Computed values

We ran r2SCAN+rVV10 on Rb2NaPuBr6 (P21/c) and found that its bulk modulus B is 18 GPa.